calcium lanthanum nitride (Ca3La2N4) (C2/m) was studied in DFT (r2SCAN), where its bulk modulus equals 55 GPa.

Within r2SCAN+rVV10, the (0001) surface of hafnium nitride (Hf4N3) (R3m) is found to have a surface energy per unit area of 2.53 J/m^2.

Rb3SbS3 (P213) (temp. 300 K) was studied in r2SCAN+rVV10, where its frequency at which the normalised accumulated lattice thermal conductivity for 100 nm crystallites reaches 50% equals 24 cm-1 and its frequency at which the normalised accumulated lattice thermal conductivity for 100 nm crystallites reaches 90% equals 52 cm-1.

strontium copper palladium chloride (Sr2CuPdCl8) (Fmmm) was studied in DFT (LDA) (remark: not the ground state; doubtful), where its atomic volume equals 23.0 A^3/atom.

Within r2SCAN+rVV10, rubidium neptunium sulfide (Rb2NpS3) (C2/m) is found to have a convex hull distance ΔE_hull of 0.0 meV/atom, an atomisation energy per atom of 4.36 eV/atom, a mass density of 4.73 g cm⁻³ and a ΔH_f (incl. SOC) of -1.725 eV/atom.

Within PET-OMAD-S (machine-learned potential), intermetallic BaIrZnIn (R3m) is found to have an E_f of -0.24 eV/atom.

Within DFT (r2SCAN), the 119Sn Mössbauer spectrum of intermetallic Ce3Pb3Sn4 (Cmmm) is found to have an average Mössbauer isomer shift (IS) referenced to CaSnO3 or SnO2 of 2.28 mm/s.

hafnium tantalum titanium silicide (HfTa2TiSi2) (Pmc21) was studied in DFT (r2SCAN), where its E_f equals -0.69 eV/atom.

Within DFT (r2SCAN), Pt2SbAs (P3m1) is found to have a zz component of the Sb electric-field-gradient tensor in its principal axis system of 11.0 ×10²¹ V/m², a η of the EFG at Sb of 0.00, a magnitude of e²qQ/h at the Sb site of 144 MHz, a highest zero-field quadrupole resonance frequency of the Sb nuclei of 43.3 MHz, a zz component of the As electric-field-gradient tensor in its principal axis system of 11.4 ×10²¹ V/m² and a η of the EFG at As of 0.00.

Within DFT (r2SCAN), MgIn(BO3)2 (R-3) is found to have a 5s-projected electron count per In site in the occupied bands of 0.5, a centre of gravity of the occupied In 5s states with respect to the Fermi energy of -5.48 eV, a 5p-projected electron count per In site in the occupied bands of 0.7, a centre of gravity of the occupied In 5p states with respect to the Fermi energy of -3.94 eV, a 2p-projected electron count per B site in the occupied bands of 1.0 and a centre of gravity of the occupied B 2p states with respect to the Fermi energy of -4.31 eV.

Conduction electrons in LaAsP4 (P21/m) was studied in HSE06 + SOC, where its thermopower S with 1e+18 carriers/cm³ at 600 K equals -476 uV/K, its thermopower S with 1e+19 carriers/cm³ at 600 K equals -292 uV/K and its thermopower S with 1e+20 carriers/cm³ at 600 K equals -124 uV/K.

Bi substituting for Sn in Sr2Ni4SnAs3 (P-4m2) (1 in 4) was studied in DFT (r2SCAN), where its N(E) within ~0.4 eV of E_F equals 0.609 states/eV per atom.

intermetallic Sr2InGa3Al4 (P-4m2) was studied in DFT (r2SCAN), where its real part of the dielectric constant at a wavelength of 633 nm equals 5.8 and its imaginary part of the dielectric function at 633 nm equals 31.

Within DFT (r2SCAN), YCo2P2 (P4/nmm) is found to have an atomic volume of 13.7 A^3/atom.

Hg3MgSTe3 (R3m) was studied in MACE-MPA-0 (machine-learned potential), where its E_f equals -0.33 eV/atom.

Within DFT (r2SCAN), TiSiO4 (I-4) (-1.5% biaxial strain in the (001) plane) is found to have an energy difference ΔE with respect to the unstrained lattice of -0.547 meV/atom and an avg. in-plane stress (+ = tension) of 0.096 GPa.

HfIrSn (F-43m) was studied in DFT (r2SCAN), where its mass density equals 12.81 g cm⁻³, its energy relative to competing phases equals -32 meV/atom, its atomisation energy per atom equals 6.38 eV/atom and its electronic DOS g(E_F) equals 1.18 per eV per atom.

Within DFT (r2SCAN), AgCuSbS4 (Imma) is found to have a calculated energy gap including spin-orbit interaction of 0.00 eV.

amorphous 58.7Ta2O5–41.3HfO2 (mol%) was studied in r2SCAN+rVV10 (remark: a learned potential made the glass), where its ρ equals 8.02 g cm⁻³.

intermetallic YNi2Al (P63/mmc) was studied in DFT (r2SCAN), where its shear elastic modulus equals 46.7 GPa, its Young's modulus E equals 121 GPa, its Poisson coefficient equals 0.29, its mass density equals 5.86 g cm⁻³, its bulk modulus B equals 94.6 GPa and its elastic anisotropy index Aᵁ equals 0.34.

Within r2SCAN with HSE06 band edges, the H interstitial in cadmium zinc oxide (CdZnO2) (Pna21) (Δμ at the growth limit of lowest defect ΔH_f) is found to have a formation energy at the VBM for charge state +1 of -0.95 eV.

A neutral Co-on-Hf antisite in intermetallic HfRh2Co (P4/mmm) (32-site supercell, all Δμ = 0 relative to the elemental phases) was studied in MACE-MPA-0 (machine-learned potential), where its E_f equals 3.02 eV.

Within r2SCAN+rVV10, thallium manganese selenide (Tl3MnSe4) (I-43m) is found to have a volume magnetization μ_0M of 0.10 T and a degree of spin polarisation at the Fermi energy of 100 %.

Within DFT (r2SCAN), intermetallic HfMo2Mn (R-3m) is found to have an atomic volume of 16.6 A^3/atom.

Within DFT (r2SCAN), lithium niobium nitride (LiNbN2) (I41/amd) is found to have an atomic volume of 10.0 A^3/atom.

Within DFT (r2SCAN), NiAsF (P21) is found to have a m*_DOS (electrons) of 3.3 mₑ, an effective density of states in the conduction band at 300 K of 1.5e+20 cm⁻³, an energy separation to the next conduction band of the same spin of 0.29 eV, an effective hole mass of 0.96 mₑ, a hole DOS mass m_dh of 2.4 mₑ and a hole effective density of states (Nv) at 300 K of 9.2e+19 cm⁻³.

Within DFT (r2SCAN), Sc4GaC2Bi (P-6m2) (same cell size and shape as Sc4GaC2Sb) is found to have an elastic tensor component C33 of 199.9 GPa, an elastic tensor component C44 of 56.86 GPa, an isotropic Poisson ratio (VRH) of 0.243, a longitudinal sound velocity v_l (polycrystalline) of 5.841 km/s, a shear sound speed (polycrystalline) of 3.401 km/s and an elastic-constant Debye temperature T_D of 432.0 K.

lanthanum titanium niobium germanide (LaTiNbGe2) (I-4m2) was studied in DFT (r2SCAN), where its bulk modulus equals 105 GPa.

Within r2SCAN+rVV10, B-terminated ScB2(0001) covered by K(110) is found to have an interfacial cleavage energy of 1.73 J/m^2, a work of adhesion (lesser of the work of separation and twice the metal surface energy) of 0.26 J/m^2, an equilibrium contact angle of 0 deg and an interfacial distance of 2.41 Å.

ZrRhPdAu (Pmmm) (+1.6% uniaxial strain along [010]) was studied in PET-MAD-S 1.6 (machine-learned potential), where its lowest ω_opt(Γ) (< 0 if imaginary) equals 110.4 cm-1.

Within DFT (r2SCAN), BaSrCu4V4O16 (I-42d) is found to have a m_h* (ab plane) of 15 mₑ and a c-axis hole mass m_h,c of 18 mₑ.

intermetallic Ag2Ga3Al3 (C2/m) was studied in DFT (r2SCAN), where its atomic volume equals 17.4 A^3/atom.